{"compound": "orthorhombic ordered ZnSe0.125Te0.875", "space_group": "Pmm2", "method": "SevenNet-0 (machine-learned potential)", "cell volume V (16 atoms) [Å³]": 460.8, "volume per atom [Å³]": 28.80}
{"compound": "orthorhombic niobium germanide NbGe", "space_group": "Immm", "method": "DFT (r2SCAN)", "cell volume (8 atoms) [Å³]": 141.4, "volume per atom [Å³]": 17.67}
{"compound": "trigonal titanium niobium aluminum carbide Ti3NbAl2C2", "space_group": "P3m1", "method": "DFT (PBEsol)", "unit cell volume [Å³]": 110.2, "number of formula units Z": 1}
{"compound": "rhombohedral sodium chromium oxide Na3Cr4O12", "space_group": "R3", "method": "DFT (r2SCAN)", "cell volume V (hexagonal axes, 57 atoms) [Å³]": 867.5}
{"compound": "Ni3Cu7", "space_group": "R-3m", "method": "r2SCAN+rVV10", "unit cell volume (hexagonal axes) [Å³]": 330.0, "number of atoms in the cell": 30}
{"compound": "Ag2ZnSiTe4", "space_group": "I-42m", "method": "MACE-MPA-0 (machine-learned potential)", "unit cell volume (Z = 2) [Å³]": 496.8}
{"compound": "monoclinic potassium iron sulfide K8Fe3S8", "space_group": "C2", "method": "DFT (r2SCAN)", "unit cell volume [Å³]": 1049, "number of atoms in the cell": 38}
{"compound": "orthorhombic intermetallic CoFe", "space_group": "Amm2", "method": "EAM (force field)", "unit cell volume (Z = 6) [Å³]": 136.3}
{"compound": "monoclinic lithium magnesium titanium oxide Li2Mg3Ti6O16", "space_group": "P21", "method": "DFT (r2SCAN)", "conventional cell volume (54 atoms) [Å³]": 590.2, "volume per atom [Å³]": 10.93}
{"compound": "hexagonal InPS2", "space_group": "P-6m2", "method": "SCAN", "volume of the conventional unit cell [Å³]": 81.15, "number of formula units Z": 1}
{"compound": "rhombohedral rhodium telluride Rh3Te8", "space_group": "R-3", "method": "r2SCAN+rVV10", "unit cell volume (hexagonal axes, 33 atoms) [Å³]": 808.8, "volume per atom [Å³]": 24.51}
{"compound": "hexagonal barium mercury oxide BaHgO2", "space_group": "P63/mmc", "method": "MACE-MPA-0 (machine-learned potential)", "conventional cell volume [Å³]": 198.2, "number of atoms in the cell": 8}